Calculated properties

DFT (r2SCAN) gives Sc3AlN4 [C2/m] a min. N–1NN distance of 2.128 angstrom and a longest N–neighbour distance in the first coordination sphere of 2.273 angstrom.